DFT results

Task: estimate the PET-OMat-S (machine-learned potential) result for Ba2AuSb (space group P4/mmm).
Answer: unit-cell volume 145.3 Å³ and number of formula units Z 1